First-principles data

According to PBEsol+DMFT, ordered Hf₀.₅Ti₀.₅Sn in No. 123 has an electronic heat capacity coefficient γ of 2.810 mJ/(mol K²).

At the r2SCAN, harmonic, at constant volume level, Ba₂LaAs₂Cl in No. 164 shows a harmonic heat capacity at 298 K by r2SCAN of 146.4 J/(mol K).

At the r2SCAN level, Sc3Ru2Ir in P4/mmm shows an energy above hull of 14 meV/atom, a cohesive energy of 6.07 eV/atom, a states at Fermi level of 0.51 per eV per atom, an unenhanced Sommerfeld coefficient of 7.20 mJ/(mol K²), a density of 8.96 g/cm³ and a formation energy with spin-orbit coupling of -0.761 eV/atom.

At the PET-MAD, harmonic, at constant volume, on a structure that the potential relaxed and DFT didn't level, Ni₃Ga₂Ge in No. 187 shows a harmonic heat capacity at 298 K by a learned potential of 140.4 J/(mol K).

According to PBEsol+DMFT, In₂V₂O₇ in No. 12 has an electronic heat capacity coefficient γ of 70.55 mJ/(mol K²).

At the r2SCAN+rVV10, quasi-harmonic to first order, at constant pressure, with the electrons' part, if any level, AgScTe₂ in No. 164 shows a heat capacity at constant pressure at 300 K by r2SCAN of 100.4 J/(mol K).

At the r2SCAN, harmonic level, Hf₅Ge₄ in No. 62 shows a ratio of the lowest phonon gap's upper edge to its lower (1 if there is no gap) by r2SCAN of 1.07, a zero-point energy by r2SCAN of 28.3 meV per atom and a vibrational entropy at 298 K by r2SCAN of 319.5 J/(mol K).

According to r2SCAN, Sr₂EuCu₂RuO₈ in No. 123 has an energy above hull of 5 meV/atom, a cohesive energy of 5.06 eV/atom, a states at Fermi level of 0.04 per eV per atom, an unenhanced Sommerfeld coefficient of 1.4 mJ/(mol K²) and a density of 6.64 g/cm³.

At the r2SCAN level, Ba₅Au₂Ge₂ in No. 64 shows an energy above hull of 37 meV/atom, a cohesive energy of 3.44 eV/atom, a states at Fermi level of 0.75 per eV per atom, an unenhanced Sommerfeld coefficient of 16.02 mJ/(mol K²), a density of 6.33 g/cm³ and a formation energy with spin-orbit coupling of -0.683 eV/atom.

According to r2SCAN, amorphous W₀.₇₆Al₀.₂₄ (remark: a learned potential made the glass; some cells are partly ordered) has a states at Fermi level of 0.56 per eV per atom and a bare Sommerfeld coefficient of 1.6 ×10⁻⁴ k_B/K per atom.

According to r2SCAN+rVV10, Y2BiAs in P63/mmc has an energy above hull of 48 meV/atom, a cohesive energy of 5.01 eV/atom, a states at Fermi level of 0.17 per eV per atom, an unenhanced Sommerfeld coefficient of 1.56 mJ/(mol K²), a density of 6.88 g/cm³ and a formation energy with spin-orbit coupling of -1.434 eV/atom.

According to PBEsol+DMFT, Hf₂TiSi₆ in No. 21 has an electronic heat capacity coefficient γ of 8.307 mJ/(mol K²).

According to r2SCAN+DMFT at 600 K with a fixed double counting, Ti₂Ge in No. 140 (double counting: fixed, bands: r2scan, kelvin: 600) has a magnetic ions' share of the states at the poorer edge of the gap by DMFT, taken as 0 if there is no gap or a wide band sets it of 0.00 % and an electronic heat capacity coefficient by DMFT of 3.57 mJ/(mol K²).

At the PBEsol+DMFT level, the (101̄0) face of Zr₃PtNi₂Zn₃ in No. 189 (18.0 Å film) shows an electronic heat capacity coefficient γ of 16.308 mJ/(mol K²).

According to r2SCAN, amorphous Zr51Si28Ti16P5 (remark: a learned potential made the glass) has a states at Fermi level of 0.78 per eV per atom and a bare Sommerfeld coefficient of 2.2 ×10⁻⁴ k_B/K per atom.

According to r2SCAN, La₂Pd₃Ge₂ in No. 12 has an energy above hull of 88 meV/atom, a cohesive energy of 4.86 eV/atom, a states at Fermi level of 0.43 per eV per atom, an unenhanced Sommerfeld coefficient of 7.07 mJ/(mol K²) and a density of 8.51 g/cm³.